Computed values

Cu$_4$InSc (space group F-43m) by r²SCAN -> bulk modulus 126 GPa
Fe4CoSiB2 (space group I4/mcm) by r²SCAN -> bulk modulus 208 GPa
Y6PSe5 (space group C2/m) by r²SCAN -> volume 23.9 Å³ per atom
C$_{10}$H$_4$F$_3$NO$_2$S (space group P2$_1$/c), at 2 GPa by rVV10 (remark: without LO-TO splitting) -> highest zone-center phonon frequency 3218 cm⁻¹